{"formula": "monoclinic Ag₂PtSr₅", "sg": "C2/c", "xc": "r2SCAN", "volume of the unit cell (Z = 4) [Å³]": 1164}
{"formula": "trigonal Ga₂NSb", "sg": "P3m1", "xc": "PBEsol", "volume of the unit cell (Z = 4) [Å³]": 288.7, "volume per atom [Å³]": 18.04}
{"formula": "cubic Sn₂Ba₆NS", "sg": "Fm3̄m", "xc": "r2SCAN+rVV10", "volume of the unit cell [Å³]": 1506, "number of formula units Z": 4}
{"formula": "hexagonal MoSnSe₂Te₂", "sg": "P6̄m2", "xc": "optB88-vdW", "volume of the unit cell [Å³]": 160.3, "number of atoms in the cell": 6}
{"formula": "hexagonal AgBaSb", "sg": "P6̄m2", "xc": "PBEsol", "volume of the unit cell (Z = 1) [Å³]": 91.91}
{"formula": "TiMoN2", "sg": "P-3m1", "xc": "rSCAN", "volume of the unit cell [Å³]": 39.03, "number of atoms in the cell": 4}
{"formula": "rhombohedral Ni₂Mo₃V₃", "sg": "R32", "xc": "HSE06", "remark": "doubtful: the cell isn't fully relaxed", "volume of the unit cell (hexagonal axes, Z = 3) [Å³]": 322.1}
{"formula": "rhombohedral Zn₂Hg₂CdSe₅", "sg": "R3m", "xc": "vdW-DF2", "volume of the unit cell (hexagonal axes, 30 atoms) [Å³]": 908.5}
{"formula": "rhombohedral Sn₂Na₅", "sg": "R3̄m", "xc": "PBEsol", "volume of the unit cell (hexagonal axes, 21 atoms) [Å³]": 562.5}
{"formula": "cubic PbFeMn₂", "sg": "F4̄3m", "xc": "PBEsol", "remark": "not the ground state", "volume of the unit cell (Z = 4) [Å³]": 230.0}
{"formula": "cubic Hg₄Te₃Se", "sg": "P4̄3m", "xc": "LDA", "volume of the unit cell [Å³]": 258.5, "number of formula units Z": 1, "volume per atom [Å³]": 32.31}
{"formula": "Cu4CdFeIn2Te8", "sg": "P-4", "xc": "r2SCAN", "volume of the unit cell [Å³]": 466.1, "number of formula units Z": 1}
{"formula": "natisite-type TiLi₂GeO₅", "xc": "r2SCAN+D4", "volume of the unit cell (18 atoms) [Å³]": 191.5}
{"formula": "monoclinic Fe₃O₅", "sg": "C2/c", "xc": "r2SCAN+U", "volume of the unit cell (Z = 4) [Å³]": 329.3}
{"formula": "cubic NbNa₃Se₄", "sg": "I4̄3m", "xc": "r2SCAN-L", "volume of the unit cell (Z = 2) [Å³]": 404.7}
{"formula": "rhombohedral GeSn₈C", "sg": "R3m", "xc": "GFN1-xTB (tight binding)", "volume of the unit cell (hexagonal axes) [Å³]": 842.0, "number of formula units Z": 3}
{"formula": "fcc Ir", "sg": "Fm-3m", "xc": "r2SCAN", "volume of the unit cell [Å³]": 57.16, "number of atoms in the cell": 4}
{"formula": "tetragonal Ir₂Sc₃Mg", "sg": "P4/mmm", "xc": "OFR2", "volume of the unit cell [Å³]": 114.2, "number of formula units Z": 1}
{"formula": "TaWCu2", "sg": "Fm-3m", "xc": "PET-MAD-S 1.6 (machine-learned potential)", "volume of the unit cell (Z = 4) [Å³]": 226.0}
{"formula": "tetragonal Ag₂Y₃Lu", "sg": "P4/mmm", "xc": "SG4", "volume of the unit cell [Å³]": 152.4, "number of atoms in the cell": 6, "volume per atom [Å³]": 25.40}
{"formula": "uzonite (As₄S₅)", "xc": "HSE06+D3", "volume of the unit cell (Z = 2) [Å³]": 485.9, "volume per atom [Å³]": 26.99}
{"formula": "trigonal BiPdBaO₆", "sg": "P312", "xc": "SevenNet-0 (machine-learned potential)", "volume of the unit cell (9 atoms) [Å³]": 152.7}
{"formula": "RaS2", "sg": "C2/c", "xc": "r2SCAN", "volume of the unit cell (12 atoms) [Å³]": 386.0}
{"formula": "Ta2Zn3Al14Ge", "sg": "R-3m", "xc": "r2SCAN", "volume of the unit cell (hexagonal axes, Z = 6) [Å³]": 1900}
{"formula": "rhombohedral Nb₂ZrC₂", "sg": "R3̄m", "xc": "PBEsol", "volume of the unit cell (hexagonal axes, Z = 3) [Å³]": 200.7}
{"formula": "rhombohedral LaGaO3", "sg": "R-3c", "xc": "SevenNet-0 (machine-learned potential)", "volume of the unit cell (hexagonal axes) [Å³]": 364.7, "number of atoms in the cell": 30}
{"formula": "tetragonal Co₆GeSi", "sg": "P4/mmm", "xc": "r2SCAN", "volume of the unit cell (8 atoms) [Å³]": 87.92}
{"formula": "InCu2Sb", "sg": "R-3m", "xc": "PET-OMat-S (machine-learned potential)", "volume of the unit cell (hexagonal axes, Z = 3) [Å³]": 239.3}
{"formula": "rhombohedral HfCdBr₆", "sg": "R3", "xc": "LDA", "volume of the unit cell (hexagonal axes) [Å³]": 672.3, "number of formula units Z": 3, "volume per atom [Å³]": 28.01}
{"formula": "hcp Fe", "xc": "SevenNet-0 (machine-learned potential)", "volume of the unit cell (2 atoms) [Å³]": 20.50, "volume per atom [Å³]": 10.25}
{"formula": "monoclinic ZrHf₂S₂Se₄", "sg": "Cm", "xc": "MACE-MPA-0+D3(BJ) (machine-learned potential)", "volume of the unit cell (18 atoms) [Å³]": 418.9, "volume per atom [Å³]": 23.27}
{"formula": "triclinic CaSrBa₂Se₃S", "sg": "P1", "xc": "HSE06", "volume of the unit cell [Å³]": 504.4, "number of formula units Z": 2}